Q: What does a dielectric-dependent hybrid + spin-orbit coupling give for the interface of BaTiO₃ with SrZr₀.₂₅Ti₀.₇₅O₃, (001) orientation, at the in-plane lattice constant of SrTiO₃ (remark: this method failed a lab check: barrier for electrons)?
A: The CBO (second layer − the first layer) is 0.095 eV.

Task: estimate the HSE06 + spin-orbit coupling result for the interface of In₀.₆₂₅Al₀.₃₇₅P₀.₃₇₅Sb₀.₆₂₅ with InAs₀.₆₈₇₅P₀.₃₁₂₅, (110) orientation, at the in-plane lattice constant of InAs.
Answer: CBO (second layer − the first layer) -0.827 eV, VBO (first layer − the second layer) 0.344 eV, theoretical E_g(first layer) 0.958 eV and theoretical E_g(second layer) 0.475 eV

Task: estimate the HSE06 + spin-orbit coupling result for the interface of In₀.₆₈₇₅Al₀.₃₁₂₅As₀.₇₅P₀.₂₅ with In₀.₃₇₅Al₀.₃₁₂₅Ga₀.₃₁₂₅As, (001) orientation, at the in-plane lattice constant of InP.
Answer: CBO (second layer − the first layer) -0.024 eV, VBO (first layer − the second layer) -0.085 eV, theoretical E_g(first layer) 1.236 eV and theoretical E_g(second layer) 1.127 eV

Q: What does HSE06 + spin-orbit coupling give for the interface of Al₀.₈₇₅Ga₀.₁₂₅As with Al₀.₃₇₅Ga₀.₆₂₅As, (001) orientation, at the in-plane lattice constant of GaAs?
A: The CBO (second layer − the first layer) is 0.143 eV, the VBO (first layer − the second layer) is -0.295 eV, the theoretical E_g(first layer) is 1.965 eV and the theoretical E_g(second layer) is 1.812 eV.

Task: estimate the a dielectric-dependent hybrid + spin-orbit coupling result for the interface of AgNbO₃ with SrSnO₃, (001) orientation, at the in-plane lattice constant of GdScO₃ (remark: this method failed a lab check: barrier for electrons).
Answer: CBO (second layer − the first layer) 0.842 eV

Q: What does HSE06 + spin-orbit coupling give for the interface of Zn₀.₃₁₂₅Cd₀.₆₈₇₅Se with MgSe₀.₂₅Te₀.₇₅, (001) orientation, at the in-plane lattice constant of GaSb?
A: The CBO (second layer − the first layer) is 1.38 eV, the VBO (first layer − the second layer) is -0.0864 eV, the theoretical E_g(first layer) is 1.46 eV and the theoretical E_g(second layer) is 2.76 eV.

Q: What does HSE06 + spin-orbit coupling give for the interface of In₀.₈₇₅Ga₀.₁₂₅As with In₀.₃₁₂₅Al₀.₆₈₇₅As₀.₅₆₂₅Sb₀.₄₃₇₅, (001) orientation, at the in-plane lattice constant of In₀.₃₇₅Al₀.₆₂₅As?
A: The CBO (second layer − the first layer) is 1.07 eV, the VBO (first layer − the second layer) is -0.152 eV, the theoretical E_g(first layer) is 0.376 eV and the theoretical E_g(second layer) is 1.29 eV.

Q: What does HSE06 + spin-orbit coupling give for the interface of In₀.₄₃₇₅Ga₀.₅₆₂₅As with In₀.₆₂₅Ga₀.₃₇₅As, (001) orientation, at the in-plane lattice constant of InP?
A: The CBO (second layer − the first layer) is -0.076 eV, the VBO (first layer − the second layer) is -0.016 eV, the theoretical E_g(first layer) is 0.627 eV and the theoretical E_g(second layer) is 0.536 eV.

Q: What does a dielectric-dependent hybrid + spin-orbit coupling give for the interface of SrHf₀.₂₅Sn₀.₇₅O₃ with KTaO₃, (001) orientation, at the in-plane lattice constant of SrZrO₃ (remark: this method failed a lab check: barrier for electrons)?
A: The CBO (second layer − the first layer) is -0.938 eV.

Task: estimate the a dielectric-dependent hybrid + spin-orbit coupling result for the interface of β-Al₀.₅In₀.₂₅Ga₁.₂₅O₃ with β-AlGaO₃, (001) orientation, at the in-plane lattice constant of β-Ga₂O₃.
Answer: CBO (second layer − the first layer) 0.720 eV, theoretical E_g(first layer) 5.159 eV and theoretical E_g(second layer) 6.044 eV

Q: What does HSE06 + spin-orbit coupling give for the interface of InAs with Al₀.₁₂₅Ga₀.₈₇₅As₀.₁₈₇₅Sb₀.₈₁₂₅, (001) orientation, at the in-plane lattice constant of InAs?
A: The CBO (second layer − the first layer) is 0.758 eV, the VBO (first layer − the second layer) is -0.468 eV, the theoretical E_g(first layer) is 0.300 eV and the theoretical E_g(second layer) is 0.590 eV.